First-principles data

We ran r2SCAN+U on Sr2CoO4 (I4/mmm) and found that its field gradient Vzz (Sr) is -2.70 ×10²¹ V/m², its field gradient's asymmetry (Sr) is 0.00, its quadrupole coupling size (Sr) is 19.9 MHz, its highest NQR line (Sr) is 3.32 MHz, its field gradient Vzz (Co) is 14.8 ×10²¹ V/m² and its field gradient's asymmetry (Co) is 0.00.
When Fr<sub>2</sub>ReF<sub>7</sub> (C2/c) is calculated with r²SCAN, the field gradient Vzz (Fr) is 15.0 ×10²¹ V/m², the field gradient's asymmetry (Fr) is 0.52, the field gradient Vzz (Re) is -21.7 ×10²¹ V/m², the field gradient's asymmetry (Re) is 0.38, the quadrupole coupling size (Re) is 1018 MHz and the highest NQR line (Re) is 297 MHz.
When Na<sub>4</sub>LiBr<sub>5</sub> (R-3m) is calculated with r2SCAN+rVV10, the field gradient Vzz (Li) is 0.023 ×10²¹ V/m², the field gradient's asymmetry (Li) is 0.00, the quadrupole coupling size (Li) is 0.022 MHz and the highest NQR line (Li) is 0.011 MHz.
We ran r2SCAN+rVV10 on C<sub>4</sub>H<sub>8</sub>Li<sub>2</sub>N<sub>8</sub>O<sub>10</sub> (P-1) and found that its field gradient Vzz (Li) is 0.11 ×10²¹ V/m², its field gradient's asymmetry (Li) is 0.91, its quadrupole coupling size (Li) is 0.106 MHz and its highest NQR line (Li) is 0.060 MHz.
We ran r²SCAN on Hf6CoZn5 (Immm) and found that its field gradient Vzz (Co) is 0.44 ×10²¹ V/m², its field gradient's asymmetry (Co) is 0.69, its quadrupole coupling size (Co) is 4.51 MHz and its highest NQR line (Co) is 0.917 MHz.
When W2Co3Si (P63/mmc) is calculated with r²SCAN, the field gradient Vzz (W) is -16.9 ×10²¹ V/m², the field gradient's asymmetry (W) is 0.00, the field gradient Vzz (Co) is -2.95 ×10²¹ V/m², the field gradient's asymmetry (Co) is 0.01, the quadrupole coupling size (Co) is 30.0 MHz and the highest NQR line (Co) is 6.42 MHz.
When NbRuB (P-62m) is calculated with r²SCAN, the field gradient Vzz (Nb) is 2.74 ×10²¹ V/m², the field gradient's asymmetry (Nb) is 0.15, the quadrupole coupling size (Nb) is 21.2 MHz, the highest NQR line (Nb) is 3.53 MHz, the field gradient Vzz (Ru) is 6.68 ×10²¹ V/m² and the field gradient's asymmetry (Ru) is 0.55.
When YCu<sub>3</sub>Pt<sub>4</sub>O<sub>12</sub> (Im-3) is calculated with r2SCAN+U, the field gradient Vzz (Y) is 0.00 ×10²¹ V/m², the field gradient Vzz (Cu) is -4.40 ×10²¹ V/m², the field gradient's asymmetry (Cu) is 0.86, the quadrupole coupling size (Cu) is 23.4 MHz, the highest NQR line (Cu) is 13.1 MHz and the field gradient Vzz (O) is -12.9 ×10²¹ V/m².
When Ti2Pt2InBi (I-42d) is calculated with r²SCAN, the field gradient Vzz (Ti) is -1.90 ×10²¹ V/m², the field gradient's asymmetry (Ti) is 0.93, the quadrupole coupling size (Ti) is 11.4 MHz, the highest NQR line (Ti) is 2.21 MHz, the field gradient Vzz (In) is -1.19 ×10²¹ V/m² and the field gradient's asymmetry (In) is 0.00.
When FeSeO<sub>4</sub>·H<sub>2</sub>O (C2/c) is calculated with r2SCAN+U, the field gradient Vzz (Fe) is 17.5 ×10²¹ V/m², the field gradient's asymmetry (Fe) is 0.27, the field gradient Vzz (H) is 3.27 ×10²¹ V/m², the field gradient's asymmetry (H) is 0.09, the quadrupole coupling size (H) is 0.226 MHz and the highest NQR line (H) is 0.175 MHz.
We ran r2SCAN+rVV10 on K<sub>4</sub>La<sub>3</sub>AcSe<sub>8</sub> (R-3m) and found that its field gradient Vzz (La) is 3.87 ×10²¹ V/m², its field gradient's asymmetry (La) is 0.25, its quadrupole coupling size (La) is 19.3 MHz, its highest NQR line (La) is 4.10 MHz, its field gradient Vzz (Ac) is 10.7 ×10²¹ V/m² and its field gradient's asymmetry (Ac) is 0.00.
When Ti2Ni9Sb (P4/mmm) is calculated with r²SCAN, the field gradient Vzz (Ti) is 0.06 ×10²¹ V/m², the field gradient's asymmetry (Ti) is 0.00, the quadrupole coupling size (Ti) is 0.356 MHz, the highest NQR line (Ti) is 0.076 MHz, the field gradient Vzz (Sb) is 4.67 ×10²¹ V/m² and the field gradient's asymmetry (Sb) is 0.00.
We ran r2SCAN+U+rVV10 on chromium oxybromide (Pmmn) and found that its field gradient Vzz (Cr) is -2.92 ×10²¹ V/m², its field gradient's asymmetry (Cr) is 0.18, its quadrupole coupling size (Cr) is 10.6 MHz, its highest NQR line (Cr) is 5.32 MHz, its field gradient Vzz (O) is -2.36 ×10²¹ V/m² and its field gradient's asymmetry (O) is 0.29.
When Sc<sub>2</sub>TiRu<sub>5</sub>Si<sub>2</sub> (P4/mbm) is calculated with r²SCAN, the field gradient Vzz (Sc) is -2.48 ×10²¹ V/m², the field gradient's asymmetry (Sc) is 0.78, the quadrupole coupling size (Sc) is 13.2 MHz, the highest NQR line (Sc) is 2.64 MHz, the field gradient Vzz (Ti) is -0.89 ×10²¹ V/m² and the field gradient's asymmetry (Ti) is 0.00.
We ran r2SCAN+rVV10 on CsNaAl<sub>2</sub>Cl<sub>8</sub> (R-3) and found that its field gradient Vzz (Cs) is -0.66 ×10²¹ V/m², its field gradient's asymmetry (Cs) is 0.00, its quadrupole coupling size (Cs) is 0.055 MHz, its highest NQR line (Cs) is 0.012 MHz, its field gradient Vzz (Na) is -0.056 ×10²¹ V/m² and its field gradient's asymmetry (Na) is 0.00.
We ran r2SCAN+U+rVV10 on Cl4 H1 V1 (C2/c) and found that its field gradient Vzz (V) is -8.99 ×10²¹ V/m², its field gradient's asymmetry (V) is 0.04, its quadrupole coupling size (V) is 11.3 MHz, its highest NQR line (V) is 2.42 MHz, its field gradient Vzz (H) is 0.53 ×10²¹ V/m² and its field gradient's asymmetry (H) is 0.05.